Computed values

HgCdO2 [C2/m], In on Cd's site, in equilibrium with the phases into which the crystal would decompose; r2SCAN with HSE06 band edges (remark: The perfect crystal gains by a distortion that a defect or a carrier set off in another calculation, so it is probably unstable at 0 K, and these numbers are for the undistorted form); energy of defect formation with the Fermi level at the gap centre -0.49 eV
NaAuGe2Cl6 [No. 205]; DFT (r2SCAN); cell volume per atom 28.5 Å3/atom
SrNbO2N [No. 132]; r2SCAN shifted to the HSE06 gap; real part of the refractive index at 589 nm with the electric field perpendicular to c 3.65; refractive index along the c axis at 589 nm 2.35
BaSrNiSbO6 [No. 216]; DFT (r2SCAN); cell volume per atom 12.5 Å3/atom
2H-AlN, calcium–lithium complex (CaAl–LiAl); hybrid DFT (HSE06) (remark: shallow levels aren't counted); most negative thermodynamically stable charge state -3 e
LiRuO2 [No. 58], ruthenium-99 Mössbauer spectra; DFT (r2SCAN); Ru Mössbauer isomer shift with respect to ruthenium metal -0.60 mm/s; e²qQ for Ru -0.81 mm/s; Vzz(Ru) -10.4 ×10²¹ V/m²; EFG asymmetry parameter η at the Ru site 0.52
Ca3PCl3 perovskite; r2SCAN+rVV10; EFG asymmetry parameter η at the Cl site 0.00; magnitude of e²qQ/h at the Cl site 9.52 MHz; frequency of the uppermost Cl NQR line 4.76 MHz
Tl2CeMgSe4 [No. 10]; r2SCAN+rVV10 shifted to the HSE06 gap; calculated absorption onset energy minus bandgap 0.83 eV; energy at which direct absorption first reaches 10 per micrometre 2.24 eV; linear absorption coefficient (direct transitions, 589 nm) 6.0 per μm; ideal solar cell efficiency for a 0.5 μm thick absorber with direct absorption only 13.0 %